Calculations on NiCeGe₂ (space group Cmcm) with r2SCAN yield a maximum integrated spin magnetization within an atomic sphere of 0.88 Bohr magnetons.

Calculations on NaIn2VCl6 (space group Pnnm) with r²SCAN+U+rVV10 yield an absolute value of eQV_zz/h at the indium nucleus of 26.2 MHz, an In NQR frequency ν_NQR (highest line) of 4.29 MHz, a V-site Vzz of 7.10 ×10²¹ V/m², a V-site field-gradient asymmetry parameter of 0.24, an absolute value of eQV_zz/h at the vanadium nucleus of 8.93 MHz and a V NQR frequency ν_NQR (highest line) of 1.90 MHz.

With r2SCAN, we obtain for fcc La (without spin polarization) a formation energy of 0.01 eV atom⁻¹.

Calculations on C₉H₁₈N₂O₃S (space group P1̄) with HSE06 yield a calculated VBM–CBM gap of 5.88 eV.